Simulation summary

Cl₆Cs₂Ta (Fm3̄m, cubic) by r²SCAN+rVV10 → net magnetic moment 0.11 μB/atom
Co₅FeS₈ (F4̄3m, cubic) by HSE06 hybrid DFT → computed least direct gap 1.96 eV
CdK₂S₂SeSnTe (P1, triclinic) by r²SCANh → volume 29.2 Å³/atom
InLaY₆ (P4/mmm, tetragonal) by r2SCAN meta-GGA → electrons per atom (filled shells, In 5s) 1.2, band centre from the Fermi level (filled shells, In 5s) -5.54 eV, electrons per atom (filled shells, In 5p) 2.6, band centre from the Fermi level (filled shells, In 5p) -1.62 eV